Computed values

When GdPS (Pnma) is calculated with DFT (r2SCAN), the asymptotic Curie temperature is -21 K. We ran DFT (r2SCAN) on the (100) surface of AuH$_{3}$Ti$_{3}$ (Pm$\bar{3}$n, no. 223) (TiH termination above Ti$_{2}$AuH$_{2}$) and found that its WF is 3.48 eV. We ran DFT (r2SCAN) on Pd$_{3}$W (Pmmn, no. 59) and found that its electric field gradient V$_{zz}$ at W is 5.82 ×10²¹ V/m² and its η of the EFG at W is 0.67. When NSbSr$_{2}$Zn (P2$_{1}$/m, no. 11) is calculated with r2SCAN+rVV10, the highest phonon frequency ω$_{max}$ is 657 1/cm, the maximum ω$_{LO}$(Γ) is 657 1/cm, the average phonon frequency is 176 1/cm, the Debye temperature from the mean phonon frequency is 337 K, the width of the largest phonon bandgap is 258 1/cm and the E$_{ZPE}$ is 32.7 meV/atom. When I$_{4}$Li$_{2}$Sr (Cmmm, no. 65) is calculated with r2SCAN+rVV10, the shear modulus G is 10 GPa and the elastic modulus is 24 GPa. We ran DFT (r2SCAN) on Co2FeS4 (Fd-3m) and found that its electric field gradient V$_{zz}$ at S is 0.24 ×10²¹ V/m², its η of the EFG at S is 0.92, its magnitude of the S quadrupole coupling constant is 0.404 MHz and its highest NQR transition frequency for S is 0.229 MHz. We ran DFT (r2SCAN) on Y2FeRhAl4 (Amm2) and found that its maximum ρλ over the transport axes is 36.2 ×10⁻¹⁶ Ω m². We ran hybrid DFT (HSE06) on K$_{2}$RbTe$_{4}$U (P2/m, no. 10) and found that its theoretical smallest direct gap is 0.94 eV. We ran DFT (r2SCAN) on La2Ni3 (Immm) and found that its E$_{form}$ is -0.27 eV atom⁻¹. When a scandium vacancy in delafossite AgO$_{2}$Sc (R$\bar{3}$m, no. 166) is calculated with r2SCAN with HSE06 band edges (remark: further charges may be stable), the zero-phonon line energy E$_{ZPL}$ for capture of an electron by the defect with charge -2 is 2.56 eV, the structural relaxation energy after a defect of charge -2 captures an electron is 0.54 eV, the mean energy of the phonons coupled to electron capture by a center of charge -2 is 53 meV, the lower-bound Huang-Rhys factor for capture of an electron by the defect with charge -2 is 10.1, the classical barrier for electron capture by multiphonon emission at a center of charge -2 is 1.89 eV and the peak emission energy E$_{em}$ for electron capture at charge -2 (if radiative) is 2.02 eV. We ran DFT (r2SCAN) on CrRh$_{5}$V$_{2}$ (Pbam, no. 55) and found that its V/N is 13.5 Å³ per atom. When $\mathrm{Ba_{i}}$ migration in BaO$_{6}$WZr (P$\bar{3}$1c, no. 163) (ion charge: 2, path: the easiest) is calculated with r2SCAN on a learned potential's paths, the diffusion barrier is 0.65 eV. When ordered K$_{0.25}$Li$_{0.75}$PaS$_{3}$ (Im$\bar{3}$, no. 204) is calculated with DFT (r2SCAN), the η of the EFG at Pa is 0.00, the electric field gradient V$_{zz}$ at S is 0.26 ×10²¹ V/m², the η of the EFG at S is 0.31, the magnitude of the S quadrupole coupling constant is 0.444 MHz and the highest NQR transition frequency for S is 0.226 MHz. We ran hybrid DFT (HSE06) on K17Mg9CdOF35 (I4mm) and found that its theoretical SOC-corrected band gap is 4.43 eV. When AlBaNaO$_{6}$W (P4$_{2}$/mmc, no. 131) is calculated with hybrid DFT (HSE06), the theoretical band gap E$_{g}$ is 3.88 eV. We ran hybrid DFT (HSE06) on ordered Mg$_{0.8}$Zn$_{0.2}$Se (I$\bar{4}$m2, no. 119) and found that its theoretical minimum direct energy gap is 3.275 eV. We ran DFT (PBEsol) on Mg2Cd2ZnTe5 (I-4m2) (remark: doubtful) and found that its total (electronic + ionic) dielectric constant is 10.1. We ran DFT (r2SCAN) on UPdSb2 (P4/nmm) and found that its electric field gradient V$_{zz}$ at Pd is 1.82 ×10²¹ V/m², its η of the EFG at Pd is 0.15, its magnitude of the Pd quadrupole coupling constant is 29.1 MHz and its highest NQR transition frequency for Pd is 8.69 MHz. When Pt$_{2}$RhSb (P4/mmm, no. 123) is calculated with DFT (r2SCAN), the density of states at the Fermi energy including spin-orbit interaction is 0.55 per eV per atom. We ran r2SCAN+rVV10 on Pm-3m ZrIr3(111) on P-3m1 TiSe2(0001) and found that its ideal work of separation is 1.66 J m⁻², its smallest cross-interface atomic separation is 2.52 Å and its CPD is -0.620 eV. When CrFe$_{2}$GaN (C2/m, no. 12) is calculated with DFT (r2SCAN), the elastic constant C$_{46}$ is 1.2 GPa. When CuGa$_{8}$ (I4/mmm, no. 139) is calculated with DFT (r2SCAN), the crystallographic density D$_{x}$ is 6.87 g/cm3. When ClIn$_{5}$Se$_{5}$ (P2$_{1}$/m, no. 11) is calculated with r2SCAN+rVV10, the elastic constant C$_{46}$ is -1.7 GPa. We ran DFT (r2SCAN) on CsF$_{6}$HRh (P$\bar{1}$, no. 2) and found that its V/N is 15.8 Å³ per atom.